Simulation summary

Ca7Pt4Sn13 (P4/m) by r2SCAN meta-GGA → E_hull 32 meV/atom, cohesive energy 4.01 eV/atom, density of states at the Fermi level 0.43 per eV per atom, bare Sommerfeld coefficient 24.2 mJ/(mol K²), calculated density 7.08 g/cm³, heat of formation with spin-orbit effects included -0.677 eV/atom
Mg2Pt5CuB2 (P4/mbm, no. 127) by r2SCAN meta-GGA → E_hull 22 meV/atom, cohesive energy 5.38 eV/atom, density of states at the Fermi level 0.17 per eV per atom, bare Sommerfeld coefficient 3.9 mJ/(mol K²), calculated density 13.84 g/cm³, heat of formation with spin-orbit effects included -0.541 eV/atom